Computed values

Within r2SCAN+rVV10, the PrPt2(111)/WN(0001) interface is found to have an ideal work of separation of 4.50 J/m², a minimum atom–atom distance between film and substrate of 2.08 Å and a contact potential difference of -3.59 eV.
Ca2ClP [R-3m, rhombohedral] was studied in PET-OMat-S (machine-learned potential), where its shear modulus (VRH average) equals 19.90 GPa, its E_VRH equals 49.96 GPa, its stiffness matrix element C11 equals 73.75 GPa, its stiffness matrix element C12 equals 22.57 GPa, its stiffness matrix element C13 equals 16.82 GPa and its stiffness matrix element C33 equals 52.00 GPa.